DFT-r2SCAN predicts that Ag2CdSiS4 (#7) (temperature: 300, grain: 20) has a highest principal lattice thermal conductivity (LTC) at room temperature from an r2SCAN phonon BTE calculation of 0.55 W m⁻¹ K⁻¹, an average lattice thermal conductivity κL at room temperature without isotope scattering (Boltzmann transport equation, r2SCAN) of 0.50 W m⁻¹ K⁻¹, a fractional four-phonon contribution to the inverse lifetime of heat-carrying phonons at room temperature from Boltzmann transport theory at the r2SCAN level of 30.4 %, a Λ50 at room temperature (phonon BTE, r2SCAN) of 23.3 nm, a κph,a (300 K, r2SCAN BTE) of 0.47 W m⁻¹ K⁻¹ and a κ_lat,b (300 K, BTE, r2SCAN) of 0.48 W m⁻¹ K⁻¹.

DFT-r2SCAN gives calcium hafnate (CaHfO3) (#161) a highest principal lattice thermal conductivity (LTC) at room temperature from an r2SCAN phonon BTE calculation of 8.46 W m⁻¹ K⁻¹.

DFT-r2SCAN predicts that barium digermanate (BaGe2O5) (#64) has a highest principal lattice thermal conductivity (LTC) at room temperature from an r2SCAN phonon BTE calculation of 6.71 W m⁻¹ K⁻¹.

DFT-r2SCAN predicts that AgCd2AlS4 (#121) has a highest principal lattice thermal conductivity (LTC) at room temperature from an r2SCAN phonon BTE calculation of 2.15 W m⁻¹ K⁻¹, an average lattice thermal conductivity κL at room temperature without isotope scattering (Boltzmann transport equation, r2SCAN) of 2.14 W m⁻¹ K⁻¹, a fractional four-phonon contribution to the inverse lifetime of heat-carrying phonons at room temperature from Boltzmann transport theory at the r2SCAN level of 29.5 %, a Λ50 at room temperature (phonon BTE, r2SCAN) of 75.6 nm, a κph,a (300 K, r2SCAN BTE) of 2.15 W m⁻¹ K⁻¹ and a κ_lat,b (300 K, BTE, r2SCAN) of 2.15 W m⁻¹ K⁻¹.

DFT-r2SCAN gives ilmenite-type magnesium metagermanate (#148) (temperature: 300, grain: 20) a highest principal lattice thermal conductivity (LTC) at room temperature from an r2SCAN phonon BTE calculation of 18.10 W m⁻¹ K⁻¹, an average lattice thermal conductivity κL at room temperature without isotope scattering (Boltzmann transport equation, r2SCAN) of 17.43 W m⁻¹ K⁻¹, a fractional four-phonon contribution to the inverse lifetime of heat-carrying phonons at room temperature from Boltzmann transport theory at the r2SCAN level of 2.8 %, a Λ50 at room temperature (phonon BTE, r2SCAN) of 66.5 nm, a κph,a (300 K, r2SCAN BTE) of 18.10 W m⁻¹ K⁻¹ and a κ_lat,b (300 K, BTE, r2SCAN) of 18.10 W m⁻¹ K⁻¹.

DFT-r2SCAN predicts that LaScTeO6 (#163) has a highest principal lattice thermal conductivity (LTC) at room temperature from an r2SCAN phonon BTE calculation of 6.14 W m⁻¹ K⁻¹.

r²SCAN+rVV10 gives Al3SbTe3 (#38) (temperature: 300) a highest principal lattice thermal conductivity (LTC) at room temperature from an r2SCAN phonon BTE calculation of 6.45 W m⁻¹ K⁻¹, an average lattice thermal conductivity κL at room temperature without isotope scattering (Boltzmann transport equation, r2SCAN) of 3.89 W m⁻¹ K⁻¹, a fractional four-phonon contribution to the inverse lifetime of heat-carrying phonons at room temperature from Boltzmann transport theory at the r2SCAN level of 17.0 %, a Λ50 at room temperature (phonon BTE, r2SCAN) of 24.5 nm, a κph,a (300 K, r2SCAN BTE) of 6.45 W m⁻¹ K⁻¹ and a κ_lat,b (300 K, BTE, r2SCAN) of 2.96 W m⁻¹ K⁻¹.

r²SCAN+rVV10 gives BaP4Te2 (#62) a highest principal lattice thermal conductivity (LTC) at room temperature from an r2SCAN phonon BTE calculation of 4.86 W m⁻¹ K⁻¹.

DFT-r2SCAN gives CdZnTe2 (I-42d) a highest principal lattice thermal conductivity (LTC) at room temperature from an r2SCAN phonon BTE calculation of 5.66 W m⁻¹ K⁻¹.

r²SCAN+rVV10 predicts that ZnBe2Te3 (Imm2) (temperature: 300) has a highest principal lattice thermal conductivity (LTC) at room temperature from an r2SCAN phonon BTE calculation of 25.01 W m⁻¹ K⁻¹, an average lattice thermal conductivity κL at room temperature without isotope scattering (Boltzmann transport equation, r2SCAN) of 23.74 W m⁻¹ K⁻¹, a fractional four-phonon contribution to the inverse lifetime of heat-carrying phonons at room temperature from Boltzmann transport theory at the r2SCAN level of 8.2 %, a Λ50 at room temperature (phonon BTE, r2SCAN) of 162.3 nm, a κph,a (300 K, r2SCAN BTE) of 25.01 W m⁻¹ K⁻¹ and a κ_lat,b (300 K, BTE, r2SCAN) of 19.39 W m⁻¹ K⁻¹.

DFT-r2SCAN gives Ca3Mg2O2N2 (R-3m) (temperature: 300, grain: 20) a highest principal lattice thermal conductivity (LTC) at room temperature from an r2SCAN phonon BTE calculation of 12.84 W m⁻¹ K⁻¹, an average lattice thermal conductivity κL at room temperature without isotope scattering (Boltzmann transport equation, r2SCAN) of 12.05 W m⁻¹ K⁻¹, a fractional four-phonon contribution to the inverse lifetime of heat-carrying phonons at room temperature from Boltzmann transport theory at the r2SCAN level of 9.4 %, a Λ50 at room temperature (phonon BTE, r2SCAN) of 17.3 nm, a κph,a (300 K, r2SCAN BTE) of 12.84 W m⁻¹ K⁻¹ and a κ_lat,b (300 K, BTE, r2SCAN) of 12.84 W m⁻¹ K⁻¹.

DFT-r2SCAN predicts that lead magnesium tungstate (Pb2MgWO6) (#62) (temperature: 300) has a highest principal lattice thermal conductivity (LTC) at room temperature from an r2SCAN phonon BTE calculation of 1.48 W m⁻¹ K⁻¹, an average lattice thermal conductivity κL at room temperature without isotope scattering (Boltzmann transport equation, r2SCAN) of 1.18 W m⁻¹ K⁻¹, a fractional four-phonon contribution to the inverse lifetime of heat-carrying phonons at room temperature from Boltzmann transport theory at the r2SCAN level of 14.0 %, a Λ50 at room temperature (phonon BTE, r2SCAN) of 6.5 nm, a κph,a (300 K, r2SCAN BTE) of 0.89 W m⁻¹ K⁻¹ and a κ_lat,b (300 K, BTE, r2SCAN) of 1.48 W m⁻¹ K⁻¹.

DFT-r2SCAN predicts that MgZn2O3 (#36) (temperature: 300) has a highest principal lattice thermal conductivity (LTC) at room temperature from an r2SCAN phonon BTE calculation of 30.26 W m⁻¹ K⁻¹, an average lattice thermal conductivity κL at room temperature without isotope scattering (Boltzmann transport equation, r2SCAN) of 28.15 W m⁻¹ K⁻¹, a fractional four-phonon contribution to the inverse lifetime of heat-carrying phonons at room temperature from Boltzmann transport theory at the r2SCAN level of 7.1 %, a Λ50 at room temperature (phonon BTE, r2SCAN) of 133.5 nm, a κph,a (300 K, r2SCAN BTE) of 24.80 W m⁻¹ K⁻¹ and a κ_lat,b (300 K, BTE, r2SCAN) of 24.40 W m⁻¹ K⁻¹.

DFT-r2SCAN gives Sr3P4 (#43) a highest principal lattice thermal conductivity (LTC) at room temperature from an r2SCAN phonon BTE calculation of 2.58 W m⁻¹ K⁻¹.

r²SCAN+rVV10 gives InAlSb2 (#115) a highest principal lattice thermal conductivity (LTC) at room temperature from an r2SCAN phonon BTE calculation of 17.39 W m⁻¹ K⁻¹ and a gain in phonon thermal conductivity at room temperature on removing isotope scattering (r2SCAN with a dispersion correction) of 0.73 %.

DFT-r2SCAN gives InGeO3 (#162) a highest principal lattice thermal conductivity (LTC) at room temperature from an r2SCAN phonon BTE calculation of 23.51 W m⁻¹ K⁻¹.

DFT-r2SCAN gives germanium diselenide (GeSe2) (#122) a highest principal lattice thermal conductivity (LTC) at room temperature from an r2SCAN phonon BTE calculation of 4.57 W m⁻¹ K⁻¹.

DFT-r2SCAN gives La3BiThSbHO3 (Pmm2) (temperature: 300) a highest principal lattice thermal conductivity (LTC) at room temperature from an r2SCAN phonon BTE calculation of 6.56 W m⁻¹ K⁻¹, an average lattice thermal conductivity κL at room temperature without isotope scattering (Boltzmann transport equation, r2SCAN) of 5.21 W m⁻¹ K⁻¹, a fractional four-phonon contribution to the inverse lifetime of heat-carrying phonons at room temperature from Boltzmann transport theory at the r2SCAN level of 8.0 %, a Λ50 at room temperature (phonon BTE, r2SCAN) of 24.3 nm, a κph,a (300 K, r2SCAN BTE) of 6.56 W m⁻¹ K⁻¹ and a κ_lat,b (300 K, BTE, r2SCAN) of 6.55 W m⁻¹ K⁻¹.

DFT-r2SCAN predicts that sodium gallate (NaGaO2) (#33) has a highest principal lattice thermal conductivity (LTC) at room temperature from an r2SCAN phonon BTE calculation of 10.55 W m⁻¹ K⁻¹.

DFT-r2SCAN predicts that BeAl2SiN4 (#121) (temperature: 300, grain: 20) has a highest principal lattice thermal conductivity (LTC) at room temperature from an r2SCAN phonon BTE calculation of 118.49 W m⁻¹ K⁻¹, an average lattice thermal conductivity κL at room temperature without isotope scattering (Boltzmann transport equation, r2SCAN) of 108.63 W m⁻¹ K⁻¹, a fractional four-phonon contribution to the inverse lifetime of heat-carrying phonons at room temperature from Boltzmann transport theory at the r2SCAN level of 2.4 %, a Λ50 at room temperature (phonon BTE, r2SCAN) of 127.3 nm, a κph,a (300 K, r2SCAN BTE) of 102.01 W m⁻¹ K⁻¹ and a κ_lat,b (300 K, BTE, r2SCAN) of 102.01 W m⁻¹ K⁻¹.

DFT-r2SCAN predicts that Ca2B2O5 (P21/c) has a highest principal lattice thermal conductivity (LTC) at room temperature from an r2SCAN phonon BTE calculation of 4.53 W m⁻¹ K⁻¹.

DFT-r2SCAN gives gallium antimonate (GaSbO4) (#65) a highest principal lattice thermal conductivity (LTC) at room temperature from an r2SCAN phonon BTE calculation of 44.16 W m⁻¹ K⁻¹.

DFT-r2SCAN predicts that Pd3SnO8 (#12) (temperature: 300) has a highest principal lattice thermal conductivity (LTC) at room temperature from an r2SCAN phonon BTE calculation of 77.26 W m⁻¹ K⁻¹, an average lattice thermal conductivity κL at room temperature without isotope scattering (Boltzmann transport equation, r2SCAN) of 37.46 W m⁻¹ K⁻¹, a fractional four-phonon contribution to the inverse lifetime of heat-carrying phonons at room temperature from Boltzmann transport theory at the r2SCAN level of 5.2 %, a Λ50 at room temperature (phonon BTE, r2SCAN) of 116.8 nm, a κph,a (300 K, r2SCAN BTE) of 6.38 W m⁻¹ K⁻¹ and a κ_lat,b (300 K, BTE, r2SCAN) of 77.26 W m⁻¹ K⁻¹.

DFT-r2SCAN predicts that orthorhombic beryllium silicon nitride has a highest principal lattice thermal conductivity (LTC) at room temperature from an r2SCAN phonon BTE calculation of 152.62 W m⁻¹ K⁻¹.

r²SCAN+rVV10 predicts that Tl2MgSnTe4 (#121) (temperature: 300) has a highest principal lattice thermal conductivity (LTC) at room temperature from an r2SCAN phonon BTE calculation of 0.57 W m⁻¹ K⁻¹, an average lattice thermal conductivity κL at room temperature without isotope scattering (Boltzmann transport equation, r2SCAN) of 0.38 W m⁻¹ K⁻¹, a fractional four-phonon contribution to the inverse lifetime of heat-carrying phonons at room temperature from Boltzmann transport theory at the r2SCAN level of 29.5 %, a Λ50 at room temperature (phonon BTE, r2SCAN) of 4.5 nm, a κph,a (300 K, r2SCAN BTE) of 0.27 W m⁻¹ K⁻¹ and a κ_lat,b (300 K, BTE, r2SCAN) of 0.27 W m⁻¹ K⁻¹.

DFT-r2SCAN predicts that Rb3Ba4AgHf4Nb4O24 (P-43m) (temperature: 300) has a highest principal lattice thermal conductivity (LTC) at room temperature from an r2SCAN phonon BTE calculation of 3.77 W m⁻¹ K⁻¹, an average lattice thermal conductivity κL at room temperature without isotope scattering (Boltzmann transport equation, r2SCAN) of 3.79 W m⁻¹ K⁻¹, a fractional four-phonon contribution to the inverse lifetime of heat-carrying phonons at room temperature from Boltzmann transport theory at the r2SCAN level of 13.6 %, a Λ50 at room temperature (phonon BTE, r2SCAN) of 7.4 nm, a κph,a (300 K, r2SCAN BTE) of 3.77 W m⁻¹ K⁻¹ and a κ_lat,b (300 K, BTE, r2SCAN) of 3.77 W m⁻¹ K⁻¹.

DFT-r2SCAN gives SnSi (#216) (temperature: 300) a highest principal lattice thermal conductivity (LTC) at room temperature from an r2SCAN phonon BTE calculation of 81.52 W m⁻¹ K⁻¹, an average lattice thermal conductivity κL at room temperature without isotope scattering (Boltzmann transport equation, r2SCAN) of 106.04 W m⁻¹ K⁻¹, a fractional four-phonon contribution to the inverse lifetime of heat-carrying phonons at room temperature from Boltzmann transport theory at the r2SCAN level of 15.8 %, a Λ50 at room temperature (phonon BTE, r2SCAN) of 757.7 nm, a κph,a (300 K, r2SCAN BTE) of 81.52 W m⁻¹ K⁻¹ and a κ_lat,b (300 K, BTE, r2SCAN) of 81.52 W m⁻¹ K⁻¹.